Computed values

We ran hybrid DFT (HSE06) on Pb4Sn2S3Se3 in #8 ((100) biaxial strain, ε = -1%) and found that its longest Se–X distance (X = first-shell neighbor) is 3.211 Å and its (100) out-of-plane strain is 0.865 %. We ran HSE06+D3 on Se2S in #4 ((001) biaxial strain, ε = -2.4%) and found that its longest Se–X distance (X = first-shell neighbor) is 2.350 Å and its (001) out-of-plane strain is 0.305 %.